Calculated properties

Calculations on Ti5PdZn6 in Immm with DFT (r2SCAN) yield a Ti 3d PDOS at EF (states/eV/Ti atom) of 0.91, a Pd 4d PDOS at EF (states/eV/Pd atom) of 0.31 and a Zn 3d PDOS at EF (states/eV/Zn atom) of 0.014. With DFT (r2SCAN), we obtain for BaZn2Sn2 in P4/nmm a Ba 5d PDOS at EF (states/eV/Ba atom) of 0.18, a Zn 3d PDOS at EF (states/eV/Zn atom) of 0.008, a Sn 5s PDOS at EF (states/eV/Sn atom) of 0.042 and a Sn 5p PDOS at EF (states/eV/Sn atom) of 0.38. With DFT (r2SCAN), we obtain for EuOs4B4 in P4_2/n a Eu 5d PDOS at EF (states/eV/Eu atom) of 0.32, a Eu 4f PDOS at EF (states/eV/Eu atom) of 1.04, an Os 5d PDOS at EF (states/eV/Os atom) of 0.89 and a B 2p PDOS at EF (states/eV/B atom) of 0.13. Calculations on Sr2Cu3 in Cmcm with DFT (r2SCAN) yield a Sr 4d PDOS at EF (states/eV/Sr atom) of 0.56 and a Cu 3d PDOS at EF (states/eV/Cu atom) of 0.062.